First-principles data

When an oxygen vacancy (VO) in orthorhombic arsenic anhydride (site 4a at 0.1 0.32 0.54) is calculated with r²SCAN with HSE06 band edges, the unpaired electron count at charge +2 is 0.00, the unpaired electron count at charge +1 is 1, the unpaired electron count at charge 0 is 0.00, the unpaired electron count at charge -1 is 1 and the unpaired electron count at charge -2 is 0.00.
We ran r²SCAN with HSE06 band edges on oxygen-site nitrogen (NO) in Na2Sb4O7 [C2/c, No. 15] (site 8f at 0.21 0.32 0.04) (remark: further charges may be stable) and found that its unpaired electron count at charge +2 is 1, its unpaired electron count at charge +1 is 0.00, its unpaired electron count at charge 0 is 1 and its unpaired electron count at charge -1 is 0.00.
We ran r²SCAN with HSE06 band edges on F on S's site in Na3AsS3 [P213] and found that its unpaired electron count at charge +1 is 0.00, its unpaired electron count at charge 0 is 1 and its unpaired electron count at charge -1 is 0.00.
When O vacancy in K2Cd(SeO3)2 [R-3m] is calculated with r²SCAN with HSE06 band edges, the unpaired electron count at charge +2 is 0.00, the unpaired electron count at charge +1 is 1 and the unpaired electron count at charge 0 is 0.00.
We ran r²SCAN with HSE06 band edges on interstitial sulfur (S_i) in InPS4 [I-4, No. 82] and found that its unpaired electron count at charge +2 is 0.00, its unpaired electron count at charge +1 is 1, its unpaired electron count at charge 0 is 0.00 and its unpaired electron count at charge -2 is 0.00.
When O on N's site in Hf3O3N2 [Cmcm] is calculated with r²SCAN with HSE06 band edges (remark: further charges may be stable), the unpaired electron count at charge +1 is 0.00 and the unpaired electron count at charge 0 is 1.
We ran r²SCAN with HSE06 band edges on antisite silicon on the zinc sublattice (SiZn) in ZnSiAsP [I2_12_12_1, No. 24] and found that its unpaired electron count at charge +2 is 0.00, its unpaired electron count at charge +1 is 1 and its unpaired electron count at charge 0 is 0.00.
We ran r²SCAN with HSE06 band edges on tantalum-site titanium (Ti_Ta) in VTa9O25 [I-4, No. 82] (site 8g at 0.12 0.68 1.0) and found that its unpaired electron count at charge +2 is 1, its unpaired electron count at charge +1 is 0.00 and its unpaired electron count at charge -1 is 0.00.
When interstitial tungsten (W_i) in Aurivillius-phase W2Bi2O9 [Pbcn, No. 60] is calculated with r²SCAN with HSE06 band edges (remark: further charges may be stable), the unpaired electron count at charge +6 is 0.00, the unpaired electron count at charge +5 is 1, the unpaired electron count at charge +4 is 0.00, the unpaired electron count at charge +3 is 1, the unpaired electron count at charge +2 is 2 and the unpaired electron count at charge +1 is 1.
When lithium-site hafnium (HfLi) in trigonal lithium metaniobate is calculated with r²SCAN with HSE06 band edges (remark: further charges may be stable), the unpaired electron count at charge +3 is 0.00 and the unpaired electron count at charge +2 is 1.
When antisite selenium on the mercury sublattice (SeHg) in BeHg4Se5 [I-4, No. 82] is calculated with r²SCAN+rVV10 with HSE06 band edges (remark: further charges may be stable), the unpaired electron count at charge +2 is 0.00, the unpaired electron count at charge +1 is 1 and the unpaired electron count at charge 0 is 0.00.
We ran r²SCAN with HSE06 band edges on oxygen-site nitrogen (NO) in Bi2WO6 (bismuth tungsten oxide) [Pca2_1, No. 29] (site 4a at 0.23 0.27 0.85) (remark: further charges may be stable) and found that its unpaired electron count at charge +3 is 0.00, its unpaired electron count at charge +2 is 1 and its unpaired electron count at charge -1 is 0.00.
We ran r²SCAN+rVV10 with HSE06 band edges on aluminum-site silicon (SiAl) in AlGaBaTe4 [P4/nbm, No. 125] and found that its unpaired electron count at charge +1 is 0.00 and its unpaired electron count at charge 0 is 1.
When V on Mg's site in BiMgVO5 [P21/c] is calculated with r²SCAN with HSE06 band edges (remark: further charges may be stable), the unpaired electron count at charge +3 is 0.00, the unpaired electron count at charge +2 is 1, the unpaired electron count at charge +1 is 2 and the unpaired electron count at charge 0 is 3.
We ran r²SCAN with HSE06 band edges on interstitial zirconium (Zr_i) in SrZr4P6O24 [R-3, No. 148] (remark: further charges may be stable) and found that its unpaired electron count at charge +4 is 0.00, its unpaired electron count at charge +3 is 1, its unpaired electron count at charge +2 is 2 and its unpaired electron count at charge 0 is 2.
When a selenium vacancy (VSe) in zinc-blende magnesium selenide [F-43m, No. 216] is calculated with r²SCAN+rVV10 with HSE06 band edges, the unpaired electron count at charge +2 is 0.00, the unpaired electron count at charge +1 is 1 and the unpaired electron count at charge 0 is 0.00.
We ran r²SCAN with HSE06 band edges on N on O's site in LiTa3O8 [C2/c] (site 8f at 0.12 0.32 0.08) and found that its unpaired electron count at charge +2 is 1, its unpaired electron count at charge +1 is 0.00 and its unpaired electron count at charge -1 is 0.00.
When a rhodium vacancy (VRh) in RhAs2 (rhodium diarsenide) [P2_1/c, No. 14] is calculated with r²SCAN with HSE06 band edges, the unpaired electron count at charge 0 is 1, the unpaired electron count at charge -1 is 0.00 and the unpaired electron count at charge -2 is 1.
When hafnium-site nickel (NiHf) in orthorhombic-I hafnium(IV) oxide is calculated with r²SCAN with HSE06 band edges (remark: further charges may be stable), the unpaired electron count at charge -4 is 0.00.
When strontium-site nickel (NiSr) in beta-strontium carbodiimide [R-3m, No. 166] is calculated with r²SCAN with HSE06 band edges, the unpaired electron count at charge +1 is 1, the unpaired electron count at charge 0 is 2, the unpaired electron count at charge -1 is 1 and the unpaired electron count at charge -2 is 0.00.
We ran r²SCAN with HSE06 band edges on oxygen-site chlorine (ClO) in β-trilithium tantalate (site 8f at 0.06 0.14 0.62) (remark: further charges may be stable) and found that its unpaired electron count at charge +1 is 0.00, its unpaired electron count at charge 0 is 1 and its unpaired electron count at charge -1 is 0.00.
When Mg vacancy in BaSr2MgSi2O8 [P-3m1] is calculated with r²SCAN with HSE06 band edges, the unpaired electron count at charge -1 is 1 and the unpaired electron count at charge -2 is 0.00.
We ran r²SCAN with HSE06 band edges on an oxygen vacancy (VO) in wolframite-type zinc tungsten oxide (site 4g at 0.28 0.39 0.06) (remark: further charges may be stable) and found that its unpaired electron count at charge +2 is 0.00, its unpaired electron count at charge +1 is 1, its unpaired electron count at charge 0 is 0.00, its unpaired electron count at charge -1 is 1 and its unpaired electron count at charge -2 is 0.00.
When antisite antimony on the indium sublattice (SbIn) in AlIn2Sb3 [I-4m2, No. 119] is calculated with r²SCAN+rVV10 with HSE06 band edges, the unpaired electron count at charge +2 is 0.00, the unpaired electron count at charge +1 is 1 and the unpaired electron count at charge 0 is 0.00.